DFT results

Task: estimate the r2SCAN meta-GGA result for Zr2V2C3 (space group C2/m).
Answer: minimum vanadium–carbon bond distance d_min 1.99 Å and minimum zirconium–carbon bond distance d_min 2.26 Å

Q: What does r2SCAN meta-GGA give for K2CdAu4S4 (space group Ibam)?
A: The Au rms displacement from equilibrium along a, ⟨u_a²⟩^(1/2), at 298 K is 0.158 Å, the r.m.s. amplitude of vibration of gold parallel to the b axis at 298 K is 0.171 Å, the root mean square atomic displacement (Au, ∥ c, 298 K) is 0.153 Å, the S rms displacement from equilibrium along a, ⟨u_a²⟩^(1/2), at 298 K is 0.149 Å, the r.m.s. amplitude of vibration of sulfur parallel to the b axis at 298 K is 0.165 Å and the root mean square atomic displacement (S, ∥ c, 298 K) is 0.154 Å.